DFT results

r2SCAN+rVV10 predicts that Bi3Tm2Tl5Te10 [C2/m, #12] (remark: 4f moments left out) has a magnetic moment of 0.00 μB/formula unit.